DFT results

CrAl6 (Cmcm) by DFT (r2SCAN) -> unit cell volume (Z = 4) 439.6 Å³, volume per atom 15.70 Å³
monoclinic Au4Sn2BiSb (P2, No. 3) by PET-MAD-S 1.6 (machine-learned potential) -> volume of the conventional unit cell (16 atoms) 380.6 Å³